DFT-PBEsol run on Fe₂PdPtTe₈ (No. 12) finished: net magnetic moment = 0.15 μB/atom
DFT-r2SCAN run on CaB3O4(OH)3 (P21/c) finished: gap slope with pressure = 119 meV/GPa, calculated gap slope with log volume = -7.60 eV, calculated least direct gap slope with log volume = -7.60 eV, hydrostatic bulk modulus = 64.1 GPa
r2SCAN+rVV10 with HSE06 band edges run on BaGe₂As₂ (No. 105), Sn on the As site (Sn_As), at the chemical potential limit most favorable to the defect finished: formation energy with Fermi level in mid gap = 1.48 eV
DFT-r2SCAN run on Sc5SeS4 (R-3m) finished: percent change of axes for 1 percent of volume (a) = 0.34, percent change of axes for 1 percent of volume (c) = 0.33